{"formula": "IrGe", "sg": "P63/mmc", "xc": "PET-OMAD-S (machine-learned potential)", "lowest optical phonon at the zone centre (negative if imaginary) [cm⁻¹]": 88.80}
{"formula": "rhombohedral PdRaCl₆", "sg": "#166", "xc": "PBEsol", "bulk modulus [GPa]": 24}
{"formula": "CdP4", "sg": "P21/c", "case": "electrons", "xc": "r2SCAN with spin–orbit coupling", "remark": "The undoped crystal's own electrons and holes change the coefficient by 10 μV/K or more up to 10¹⁸ per cm³ at 600 K and up to 10¹⁹ at 900 K, and the second set's often at heavier doping and lower temperature too. Those values hang on the gap, and on giving electrons and holes the same relaxation time. r2SCAN usually makes a gap too narrow. HSE06 gives these bands a gap of 1.03 eV", "Seebeck coefficient at 900 K (doping 1e+18 per cm³) [μV/K]": -20, "Seebeck coefficient at 900 K (doping 1e+19 per cm³) [μV/K]": -407, "Seebeck coefficient at 900 K (doping 1e+20 per cm³) [μV/K]": -262, "Seebeck coefficient at 900 K (doping 1e+21 per cm³) [μV/K]": -105}
{"formula": "orthorhombic PdMnSi", "sg": "#62", "xc": "r²SCAN", "formation energy [eV per atom]": -0.52}
{"formula": "monoclinic BiLa₂K₃S₆", "sg": "#12", "xc": "r2SCAN+rVV10", "elastic constant (C11) [GPa]": 87.2, "elastic constant (C12) [GPa]": 27.0, "elastic constant (C13) [GPa]": 26.3, "elastic constant (C22) [GPa]": 87.2, "elastic constant (C23) [GPa]": 26.2, "elastic constant (C33) [GPa]": 60.7}
{"formula": "trigonal Al₂Mg₂Se₄S", "sg": "#164", "case": "at 300 K", "xc": "r2SCAN+rVV10", "lattice thermal conductivity [W/(m K)]": 5.5, "isotopically pure lattice thermal conductivity [W/(m K)]": 5.7, "lattice thermal conductivity in 100 nm grains [W/(m K)]": 3.8, "lattice thermal diffusivity [mm²/s]": 3.3, "isochoric heat capacity [MJ/(m³ K)]": 1.67, "heat capacity weighted anharmonic linewidth percent of frequency": 2.3}
{"formula": "monoclinic Ga₃ZnMg₃", "sg": "#12", "xc": "r²SCAN", "elastic constant (C11) [GPa]": 107, "elastic constant (C12) [GPa]": 27.1, "elastic constant (C13) [GPa]": 56.6, "elastic constant (C22) [GPa]": 93.9, "elastic constant (C23) [GPa]": 49.1, "elastic constant (C33) [GPa]": 65.5}
{"formula": "CsMoO2(NO3)3", "sg": "C2", "xc": "r²SCAN", "gap slope with pressure [meV/GPa]": -1.7, "computed gap slope with log volume [eV]": 0.02, "computed least direct gap slope with log volume [eV]": 0.10, "hydrostatic bulk modulus [GPa]": 11.3}
{"formula": "MgMnRh4Ga2", "sg": "P4/mmm", "xc": "r²SCAN", "plasma frequency [eV]": 3.98, "rms Fermi velocity [×10⁵ m/s]": 4.58, "resistivity times mean free path [×10⁻¹⁶ Ω m²]": 15.1, "lowest plasma frequency [eV]": 3.72, "highest plasma frequency [eV]": 4.10, "resistivity times mean free path along best axis [×10⁻¹⁶ Ω m²]": 14.3}
{"formula": "Ba₃Nb₂O₈(011̄5) (R3̄m)/potassium phosphide (101̄1) (P6₃/mmc) interface", "xc": "r2SCAN+rVV10 with HSE06 band edges", "valence offset (film less substrate) [eV]": -3.95, "conduction offset (film less substrate) [eV]": 1.36}
{"formula": "Y5PtGa2", "sg": "I4/mcm", "xc": "r²SCAN", "interband ε2 (3 eV)": 6.6, "interband ε2 (5 eV)": 7.7}
{"formula": "hexagonal Ir₆CrNb", "sg": "#187", "xc": "r2SCAN with spin–orbit coupling", "orbital moments (spins along c, Cr) [μB]": 0.087, "orbital moments (spins along a, Cr) [μB]": 0.072}